First-principles data

Q: What does PBE+U give for GdRhIn4 [Pmma]?
A: The volume of the conventional unit cell is 278.5 Å³, the number of atoms in the cell is 12 and the volume per atom is 23.21 Å³.

Task: estimate the r²SCAN+rVV10 result for HCl [P213].
Answer: volume of the conventional unit cell (Z = 4) 147.4 Å³ and volume per atom 18.43 Å³

Q: What does r2SCAN give for TaMo3N4 [C2/m]?
A: The volume of the conventional unit cell (Z = 2) is 163.2 Å³ and the volume per atom is 10.20 Å³.

Task: estimate the r2SCAN result for Y4Pd12P [Im-3m].
Answer: volume of the conventional unit cell 583.8 Å³ and number of formula units Z 2

Q: What does r2SCAN give for Ni2N (dinickel nitride) [P4/mmm]?
A: The volume of the conventional unit cell (3 atoms) is 27.99 Å³ and the volume per atom is 9.330 Å³.

Q: What does PBE give for ordered CdSe0.25S0.75 [P-43m]?
A: The volume of the conventional unit cell is 215.9 Å³, the number of atoms in the cell is 8 and the volume per atom is 26.99 Å³.

Task: estimate the r²SCAN+rVV10 result for SrYSb [P4/nmm].
Answer: volume of the conventional unit cell (6 atoms) 196.8 Å³

Q: What does r²SCAN+rVV10 give for Cs3SiB11H2 [C2/m]?
A: The volume of the conventional unit cell is 977.2 Å³ and the number of atoms in the cell is 68.